According to r²SCAN, In$_{3}$BP$_{4}$ in Imm2, orthorhombic has a distance from phosphorus to the furthest atom in its first coordination sphere of 2.592 Å.